DFT results

| compound | symmetry | theory | E(VB) − E(VB−1) in the spin channel of the valence-band maximum [eV] |
|---|---|---|---|
| PuMg3N4 | P2/c | r2SCAN | 0.00 |